First-principles data

PtRhW2 (Pmm2, no. 25) by r2SCAN => average QTAIM charge of W 0.79 e, average QTAIM charge of Rh -0.60 e, average QTAIM charge of Pt -0.97 e
hexagonal Sn5Ti6 by r2SCAN => average QTAIM charge of Ti 0.96 e, average QTAIM charge of Sn -1.15 e
CuFSrTe (P4/nmm, no. 129) by r2SCAN => average QTAIM charge of Sr 1.61 e, average QTAIM charge of Cu 0.22 e, average QTAIM charge of Te -0.96 e, average QTAIM charge of F -0.88 e
Ge4La2NiPd (Amm2, no. 38) by r2SCAN => average QTAIM charge of La 1.54 e, average QTAIM charge of Ni -0.44 e, average QTAIM charge of Pd -0.84 e, average QTAIM charge of Ge -0.45 e
C14H14N4 (P-1) by r²SCAN+rVV10 => average QTAIM charge of C 0.30 e, average QTAIM charge of H 0.06 e, average QTAIM charge of N -1.26 e
Ni3(SeO3)3·H2O (P-1, no. 2) by r²SCAN+U => average QTAIM charge of Ni 1.39 e, average QTAIM charge of H 0.65 e, average QTAIM charge of Se 2.05 e, average QTAIM charge of O -1.16 e
CsEuZnO3 (Cmcm) by r2SCAN => average QTAIM charge of Cs 0.84 e, average QTAIM charge of Eu 2.00 e, average QTAIM charge of Zn 1.16 e, average QTAIM charge of O -1.33 e
Ba3Bi3In (Cmce, no. 64) by r²SCAN+rVV10 => average QTAIM charge of Ba 1.30 e, average QTAIM charge of In 0.16 e, average QTAIM charge of Bi -1.35 e
CMn2Sc2Sn2 (C2/m, no. 12) by r2SCAN => average QTAIM charge of Sc 1.58 e, average QTAIM charge of Mn 0.29 e, average QTAIM charge of Sn -0.88 e, average QTAIM charge of C -1.98 e
C4H16N2O10 (P-1) by r²SCAN+rVV10 => average QTAIM charge of C 1.02 e, average QTAIM charge of H 0.46 e, average QTAIM charge of O -0.91 e, average QTAIM charge of N -1.15 e
CaMoO6Sr2 (C2/m, no. 12) by r2SCAN => average QTAIM charge of Sr 1.64 e, average QTAIM charge of Ca 1.56 e, average QTAIM charge of Mo 2.89 e, average QTAIM charge of O -1.29 e
MnTi2GeO6 (R3) by r²SCAN+U => average QTAIM charge of Mn 1.57 e, average QTAIM charge of Ti 2.34 e, average QTAIM charge of Ge 1.41 e, average QTAIM charge of O -1.28 e
As2CaY2 (P4/mbm, no. 127) by r2SCAN => average QTAIM charge of Y 1.56 e, average QTAIM charge of As -1.97 e
CuGaPd6 (P4/mmm, no. 123) by r2SCAN => average QTAIM charge of Pd -0.17 e, average QTAIM charge of Cu 0.31 e, average QTAIM charge of Ga 0.70 e
Cl3Cs2Li (C2/c, no. 15) by r²SCAN+rVV10 => average QTAIM charge of Cs 0.86 e, average QTAIM charge of Li 0.90 e, average QTAIM charge of Cl -0.87 e
CoSb2Y (P4/nmm, no. 129) by r2SCAN => average QTAIM charge of Y 1.68 e, average QTAIM charge of Co -0.32 e, average QTAIM charge of Sb -0.68 e
HgP2 (P-3m1, no. 164) by r²SCAN+rVV10 => average QTAIM charge of Hg 0.02 e, average QTAIM charge of P -0.01 e
C2Nb3P2V (P3m1, no. 156) by r2SCAN => average QTAIM charge of Nb 1.55 e, average QTAIM charge of V 1.39 e, average QTAIM charge of C -1.81 e, average QTAIM charge of P -1.21 e
LaScC (Pmmn) by r²SCAN+rVV10 => average QTAIM charge of La 0.80 e, average QTAIM charge of Sc 1.44 e, average QTAIM charge of C -2.24 e
As2PY3 (Fddd, no. 70) by r2SCAN => average QTAIM charge of Y 1.84 e, average QTAIM charge of As -1.82 e, average QTAIM charge of P -1.89 e
Cl6CsHgSb (P312, no. 149) by r²SCAN+rVV10 => average QTAIM charge of Cs 0.90 e, average QTAIM charge of Hg 0.98 e, average QTAIM charge of Sb 1.71 e, average QTAIM charge of Cl -0.60 e
Ca5CuGa4 (P4/mmm, no. 123) by r2SCAN => average QTAIM charge of Ca 1.30 e, average QTAIM charge of Cu -1.28 e, average QTAIM charge of Ga -1.30 e
YSc3Ni8 (P3m1) by r2SCAN => average QTAIM charge of Y 1.50 e, average QTAIM charge of Sc 1.49 e, average QTAIM charge of Ni -0.75 e
AgO6RuSb (C2/c, no. 15) by r2SCAN => average QTAIM charge of Ag 1.12 e, average QTAIM charge of Ru 2.13 e, average QTAIM charge of Sb 3.02 e, average QTAIM charge of O -1.05 e
Sr4Fe3O10 (I4/mmm) by r²SCAN+U => average QTAIM charge of Sr 1.61 e, average QTAIM charge of Fe 1.96 e, average QTAIM charge of O -1.23 e
RuYZn2 (P2_1/m, no. 11) by r2SCAN => average QTAIM charge of Y 1.60 e, average QTAIM charge of Ru -1.14 e, average QTAIM charge of Zn -0.23 e
AgAu3Sn (Cmcm, no. 63) by r2SCAN => average QTAIM charge of Ag 0.23 e, average QTAIM charge of Au -0.35 e, average QTAIM charge of Sn 0.81 e
Br6CsNaZn2 (C2/c, no. 15) by r²SCAN+rVV10 => average QTAIM charge of Cs 0.88 e, average QTAIM charge of Na 0.87 e, average QTAIM charge of Zn 1.02 e, average QTAIM charge of Br -0.63 e
CaCl6NiRb2 (R-3m, no. 166) by r²SCAN+U+rVV10 => average QTAIM charge of Rb 0.89 e, average QTAIM charge of Ca 1.56 e, average QTAIM charge of Ni 1.18 e, average QTAIM charge of Cl -0.75 e
AgBi2Pd2 (Immm, no. 71) by r2SCAN => average QTAIM charge of Pd -0.39 e, average QTAIM charge of Ag 0.00 e, average QTAIM charge of Bi 0.39 e
H8P4Si (P2_1/c, no. 14) by r²SCAN+rVV10 => average QTAIM charge of Si 2.09 e, average QTAIM charge of P 0.46 e, average QTAIM charge of H -0.49 e
Sc8As3Te4S (R-3m) by r2SCAN => average QTAIM charge of Sc 1.60 e, average QTAIM charge of As -1.92 e, average QTAIM charge of Te -1.33 e, average QTAIM charge of S -1.70 e